At the DFT (r2SCAN) level, Ti<sub>2</sub>TaVGe<sub>4</sub>Si<sub>4</sub> (space group C222, no. 21) shows a unit cell volume of 350.8 Å³ and a number of atoms in the cell of 24.
According to DFT (r2SCAN), AgGaSnS<sub>4</sub> (space group I-4, no. 82) has a unit cell volume of 336.4 Å³ and a number of formula units Z of 2.
At the rVV10+SOC level, Mg<sub>3</sub>Hg<sub>2</sub>ZnTe<sub>6</sub> (space group P3m1, no. 156) shows a unit cell volume (Z = 1) of 412.7 Å³.
At the DFT-LDA level, Mg<sub>2</sub>STe (space group I-42d, no. 122) shows a unit cell volume of 434.0 Å³ and a number of formula units Z of 4.
According to DFT (PBEsol), BaMgAg<sub>2</sub>Al (space group I-4m2, no. 119) has a unit cell volume of 241.5 Å³ and a number of atoms in the cell of 10.
According to WC, Ca<sub>3</sub>PClIBr (space group Pmmm, no. 47) has a unit cell volume (Z = 1) of 201.6 Å³ and a volume per atom of 28.81 Å³.
At the DFT-LDA level, beta-tin Ge (space group I4<sub>1</sub>/amd, no. 141) shows a unit cell volume (4 atoms) of 71.73 Å³ and a volume per atom of 17.93 Å³.
According to DFT (r2SCAN), Co2Pt6Cu5Ni3 (space group C2) has a unit cell volume of 411.5 Å³, a number of formula units Z of 2 and a volume per atom of 12.86 Å³.
At the PET-OMat-S (machine-learned potential) level, Si<sub>7</sub>C (space group P-43m, no. 215) shows a unit cell volume of 140.1 Å³ and a number of formula units Z of 1.
At the DFT (PBEsol) level, ZnAu<sub>2</sub>GeS<sub>2</sub>Se<sub>2</sub> (space group C2, no. 5) shows a unit cell volume of 361.5 Å³, a number of formula units Z of 2 and a volume per atom of 22.59 Å³.
At the r²SCAN+U+rVV10 level, CoCl<sub>2</sub>·2H<sub>2</sub>O (space group C2/m, no. 12) shows a unit cell volume of 212.8 Å³ and a number of atoms in the cell of 18.
At the AM05 level, LaPdGe<sub>2</sub>Si (space group I4mm, no. 107) shows a unit cell volume (10 atoms) of 192.0 Å³.